- Fe2Se4V (C2/m): DFT-r2SCAN maximum spin moment within an atomic sphere 3.22 Bohr magnetons
- Li4O6OsRh (C2): DFT-r2SCAN maximum spin moment within an atomic sphere 1.37 Bohr magnetons
- Fe3Ge2Y (P63/mmc): DFT-r2SCAN maximum spin moment within an atomic sphere 2.80 Bohr magnetons, mean spin-splitting energy over the uppermost 1 eV of the occupied bands 0.033 eV, average spin splitting within 1 eV above the conduction band minimum 0.068 eV, max. current spin polarization P_max 0.0 %, energy change from the most favourable altermagnetic order to the most favourable competing order -1.1 meV per magnetic atom
- Cu2MgTi (P4/mmm): DFT-r2SCAN maximum spin moment within an atomic sphere 0.41 Bohr magnetons
- Hf2MnN4Sr (Cmcm): DFT-r2SCAN maximum spin moment within an atomic sphere 3.10 Bohr magnetons
- TiBrCl2 (Amm2): r2SCAN+U+rVV10 maximum spin moment within an atomic sphere 0.75 Bohr magnetons, mean spin-splitting energy over the uppermost 1 eV of the occupied bands 0.009 eV, average spin splitting within 1 eV above the conduction band minimum 0.006 eV, energy change from the most favourable altermagnetic order to the most favourable competing order -0.2 meV per magnetic atom
- Magnéli phase O11Ti6 (P-1): r2SCAN+U maximum spin moment within an atomic sphere 0.55 Bohr magnetons
- BaO10 (P4/mmm): r2SCAN+rVV10 maximum spin moment within an atomic sphere 0.57 Bohr magnetons
- AgCl6CrK (C2): r2SCAN+U+rVV10 maximum spin moment within an atomic sphere 2.69 Bohr magnetons
- BaCo2N4Sr4 (P4/ncc): DFT-r2SCAN maximum spin moment within an atomic sphere 1.59 Bohr magnetons, energy change from the most favourable altermagnetic order to the most favourable competing order -0.3 meV per magnetic atom
- Fe2Pd6Zn (Fmmm): DFT-r2SCAN maximum spin moment within an atomic sphere 3.47 Bohr magnetons
- IrPd4Ti5 (P4/mmm): DFT-r2SCAN maximum spin moment within an atomic sphere 0.66 Bohr magnetons
- CuPdF4 (Pnc2): r2SCAN+U maximum spin moment within an atomic sphere 1.39 Bohr magnetons
- CuHPO3·2H2O (P212121): DFT-r2SCAN maximum spin moment within an atomic sphere 0.73 Bohr magnetons, mean spin-splitting energy over the uppermost 1 eV of the occupied bands 0.012 eV, average spin splitting within 1 eV above the conduction band minimum 0.002 eV, energy change from the most favourable altermagnetic order to the most favourable competing order 1.9 meV per magnetic atom
- Ba2NpO6Y (C2/m): DFT-r2SCAN maximum spin moment within an atomic sphere 1.82 Bohr magnetons
- K2PuI4Br2 (C2/m): r2SCAN+U maximum spin moment within an atomic sphere 4.18 Bohr magnetons
- F11Pu2Y (Ibam): r2SCAN+U maximum spin moment within an atomic sphere 3.50 Bohr magnetons, energy change from the most favourable altermagnetic order to the most favourable competing order -1.9 meV per magnetic atom
- AsClCo2O4 (P21/m): r2SCAN+U maximum spin moment within an atomic sphere 2.59 Bohr magnetons, energy change from the most favourable altermagnetic order to the most favourable competing order -12 meV per magnetic atom
- CaMnP2 (P4/nmm): DFT-r2SCAN maximum spin moment within an atomic sphere 3.49 Bohr magnetons
- C14H28N4O18S2V2 (P-1): r2SCAN+rVV10 maximum spin moment within an atomic sphere 0.69 Bohr magnetons
- ScY3Zn (Cmcm): DFT-r2SCAN maximum spin moment within an atomic sphere 0.29 Bohr magnetons
- KMnO12P4 (C2/m): r2SCAN+U maximum spin moment within an atomic sphere 3.35 Bohr magnetons, energy change from the most favourable altermagnetic order to the most favourable competing order -2.6 meV per magnetic atom
- MgO8Rh3Zn2 (R-3m): DFT-r2SCAN maximum spin moment within an atomic sphere 0.17 Bohr magnetons
- PdRhF6 (P21/c): DFT-r2SCAN maximum spin moment within an atomic sphere 0.72 Bohr magnetons, mean spin-splitting energy over the uppermost 1 eV of the occupied bands 0.024 eV, average spin splitting within 1 eV above the conduction band minimum 0.014 eV, energy change from the most favourable altermagnetic order to the most favourable competing order 2.3 meV per magnetic atom